Simulation summary

At the PET-OMat-S (machine-learned potential) level, AlNi$_3$Mn$_2$S$_8$ (R$\bar{3}$m) shows an elastic constant C44 of 30.51 GPa, a Poisson's ratio (Hill average) of 0.228, a longitudinal speed of sound in a polycrystal of 5.048 km/s, a transverse speed of sound in a polycrystal of 2.998 km/s and an elastic Debye temperature of 388.1 K. According to DFT (r2SCAN), Li2ZnCdAs2 (P-4m2) has an elastic constant C44 of 42.65 GPa, a Poisson's ratio (Hill average) of 0.217, a longitudinal speed of sound in a polycrystal of 4.653 km/s, a transverse speed of sound in a polycrystal of 2.797 km/s and an elastic Debye temperature of 345.9 K.